Calculated properties

Task: estimate the r2SCAN with HSE06 band edges result for a Ta_i center in Si2ON2 (space group Cmc2_1) (remark: further charges may be stable).
Answer: transition level ε(2-/3-) measured from the VBM 5.68 eV and transition level ε(2-/3-) measured down from the CBM 0.92 eV

Task: estimate the r2SCAN+rVV10 with HSE06 band edges result for a Br_Cl center in Mg2BrCl3 (space group R-3m).
Answer: transition level ε(+/0) measured from the VBM 0.80 eV and transition level ε(+/0) measured down from the CBM 5.72 eV

Task: estimate the r2SCAN with HSE06 band edges result for Cr on Ga's site in perovskite YGaO3 (space group Pnma) (remark: Its formation energy is below zero at every Fermi level, so either the crystal takes up this defect in bulk, or a competing phase that would limit it isn't listed).
Answer: transition level ε(0/-) measured from the VBM 5.63 eV and transition level ε(0/-) measured down from the CBM 0.19 eV

Task: estimate the hybrid DFT (HSE06) result for a N_B center in Mg8B5N10I (space group Imma) (Wyckoff position 8h (0, 0.04, 0.65)) (remark: further charges may be stable).
Answer: transition level ε(2+/+) measured from the VBM 1.75 eV, transition level ε(2+/+) measured down from the CBM 2.19 eV, transition level ε(+/0) measured from the VBM 2.00 eV and transition level ε(+/0) measured down from the CBM 1.94 eV

Task: estimate the hybrid DFT (HSE06) result for a N_i center in GaAlN2 (space group Pmc2_1) (remark: further charges may be stable).
Answer: transition level ε(3+/2+) measured from the VBM 0.13 eV, transition level ε(3+/2+) measured down from the CBM 4.24 eV, transition level ε(2+/+) measured from the VBM 0.39 eV, transition level ε(2+/+) measured down from the CBM 3.98 eV, transition level ε(+/0) measured from the VBM 2.26 eV and transition level ε(+/0) measured down from the CBM 2.12 eV

Task: estimate the hybrid DFT (HSE06) result for a V_Ba center in BaMg5As4 (space group P-3m1).
Answer: transition level ε(0/-) measured from the VBM 0.01 eV, transition level ε(0/-) measured down from the CBM 1.37 eV, transition level ε(-/2-) measured from the VBM 0.04 eV and transition level ε(-/2-) measured down from the CBM 1.34 eV

Task: estimate the hybrid DFT (HSE06) result for Cr on Y's site in Y3BiO3 (space group C2/m) (site 4i at 0.13 0 0.9) (remark: further charges may be stable).
Answer: transition level ε(-/2-) measured from the VBM 0.21 eV and transition level ε(-/2-) measured down from the CBM 0.50 eV

Q: What does r2SCAN with HSE06 band edges give for a Ti_i center in TiSn2O4 (space group P4_2/mbc)?
A: The transition level ε(4+/3+) measured from the VBM is 1.33 eV.

Q: What does DD-RSH-CAM give for a Cl_O center in KS2O3 (space group Cc) (Wyck. 4a, frac. coords. 0.12 0.06 0.44) (remark: further charges may be stable)?
A: The transition level ε(+/-) measured from the VBM is 3.63 eV and the transition level ε(+/-) measured down from the CBM is 3.78 eV.

Q: What does DD-RSH-CAM give for a Mg_Cu center in LiCuCO3 (space group P2_1/c)?
A: The transition level ε(+/-) measured from the VBM is 3.52 eV and the transition level ε(+/-) measured down from the CBM is 2.01 eV.

Q: What does r2SCAN with HSE06 band edges give for Nb on Ti's site in Ca2TiO4 (space group Pnma)?
A: The transition level ε(0/-) measured from the VBM is 5.58 eV.

Q: What does hybrid DFT (HSE06) give for a F_O center in Sn3GeO8 (space group Immm) (lattice site 8m, reduced coordinates (0.27, 0, 0.19))?
A: The transition level ε(+/0) measured from the VBM is 2.87 eV and the transition level ε(+/0) measured down from the CBM is 0.02 eV.

Task: estimate the hybrid DFT (HSE06) result for a Ba_Zr center in a-ZrO2 (site average) (remark: this method failed its lab check; a learned potential made the glass).
Answer: transition level ε(0/-) measured from the VBM 2.13 eV, transition level ε(0/-) measured down from the CBM 3.08 eV, transition level ε(-/2-) measured from the VBM 1.42 eV, transition level ε(-/2-) measured down from the CBM 3.79 eV, transition level ε(0/2-) measured from the VBM 1.78 eV and transition level ε(0/2-) measured down from the CBM 3.43 eV

Q: What does hybrid DFT (HSE06) give for a Bi_Zn center in Bi6ZnO7(PO4)2 (space group C2)?
A: The transition level ε(3+/+) measured from the VBM is 0.98 eV and the transition level ε(3+/+) measured down from the CBM is 3.08 eV.

Task: estimate the r2SCAN with HSE06 band edges result for a C_N center in Ba2VN3 (space group Cmce) (reduced coordinates (0.25, 0.28, 0.25), position 8e) (remark: further charges may be stable).
Answer: transition level ε(0/-) measured from the VBM 0.91 eV and transition level ε(0/-) measured down from the CBM 1.49 eV

Q: What does hybrid DFT (HSE06) give for a V_O center in CdZn3O4 (space group Pmn2_1) (Wyck. 2a, frac. coords. 0 0.8 0.13) (remark: further charges may be stable)?
A: The transition level ε(2+/0) measured from the VBM is 1.40 eV and the transition level ε(2+/0) measured down from the CBM is 0.58 eV.